Calculated properties

We ran MACE-MPA-0 (machine-learned potential) on Hf3TaNi4 (P4/mmm) and found that its Voigt–Reuss–Hill shear modulus is 37.09 GPa, its polycrystalline Young's modulus (Hill) is 102.3 GPa, its elastic stiffness constant C11 is 188.2 GPa, its elastic stiffness constant C12 is 126.4 GPa, its elastic stiffness constant C13 is 119.0 GPa and its elastic stiffness constant C33 is 164.0 GPa.
We ran GGA-PBEsol on PtPdNiGa (Pmmm, #47) and found that its volume is 13.4 Å3/atom.
We ran r2SCAN shifted to the HSE06 gap on ScNbO4 (Cmmm, #65) and found that its direct-transition absorption onset at α = 1 × 10⁴ cm⁻¹ is 4.44 eV, its calculated absorption edge offset above Eg is 0.81 eV, its direct-transition absorption onset at α = 10 × 10⁴ cm⁻¹ is 4.90 eV, its direct contribution to the absorption coefficient at 589 nm is 0.00 per μm and its ideal solar cell efficiency for a 0.5 μm thick absorber with direct absorption only is 0.0 %.
We ran r2SCAN+rVV10 on K3PbPu3Se8 (R-3m, #166) and found that its D(EF) is 0.59 per eV per atom.
When CaPuO2I (P2_1/m, #11) is calculated with r²SCAN, the C46 is -13.0 GPa.
When Y2Ni3Sn5 (Cmc2_1, #36) is calculated with r²SCAN, the maximum ρλ over the transport axes is 55.3 ×10⁻¹⁶ Ω m².
We ran r2SCAN with HSE06 band edges on Sb at the Sn position in wurtzite-stannite Cu2CdSnS4 and found that its zero-phonon line energy E_ZPL for capture of a hole by the defect with charge 0 is 0.68 eV, its dFC (hole capture, initial charge state 0) is 0.20 eV, its average phonon energy ⟨ħω⟩ for hole trapping at a defect of charge 0 is 28 meV, its HR factor S, lower limit (h⁺ capture, charge state 0) is 7.1, its classical barrier ΔEb for non-radiative hole capture in the 0 charge state is 0.29 eV and its emission peak energy for radiative hole capture in charge state 0 is 0.48 eV.
We ran r²SCAN on Ca2MgGa4Al3 (P-4m2, #115) and found that its volume is 20.6 Å3/atom.
When a S vacancy in BPS4 (I222, #23) is calculated with r2SCAN+rVV10 with HSE06 band edges (remark: further charges may be stable), the no-phonon line energy for electron trapping by the defect in charge state +1 is 2.88 eV, the E_rel (e⁻ capture at q = +1) is 0.68 eV, the mean phonon energy Eph for capture of an electron by the +1 charge state is 49 meV, the lower bound on the HR factor for electron capture at charge +1 is 13.9, the classical barrier for nonradiative electron capture in the +1 charge state is 1.76 eV and the free-to-bound emission peak (radiative electron capture, initial q = +1) is 2.19 eV.
When ordered PuI0.5Cl1.5 (C2/m, #12) is calculated with r2SCAN+U, the volume is 38.9 Å3/atom.
When C8H14N2O9Sr (C2/c, #15) is calculated with r2SCAN+rVV10, the m*h (31° off [101]) is 2.5 mₑ, the hole effective mass along [010] is 3.5 mₑ and the m*h (22° off [10−1]) is 6.7 mₑ.
We ran r2SCAN with HSE06 band edges on N on O's site in SrSc2(SeO3)4 (P-1) (site 2i at 0.28 0.02 0.68) and found that its (2+/3+) triple donor level above the valence band is 1.27 eV, its (2+/3+) triple donor level below the conduction band is 4.36 eV, its (−/0) acceptor level above the valence band is 1.82 eV and its (−/0) acceptor level below the conduction band is 3.80 eV.